the RPA on the volume (on r2SCAN's orbitals) predicts that Sr$_{2}$Zr$_{7}$O$_{16}$ [R$\bar{3}$] has a RPA equilibrium volume of 12.66 Å³ per atom. the RPA on the volume (on r2SCAN's orbitals) predicts that Ru$_{2}$Be$_{17}$ [R$\bar{3}$m] has a RPA equilibrium volume of 8.25 Å³ per atom. the RPA on the volume (on r2SCAN's orbitals) predicts that AlZr$_{4}$N$_{3}$ [Pm$\bar{3}$m] has a RPA equilibrium volume of 14.05 Å³ per atom.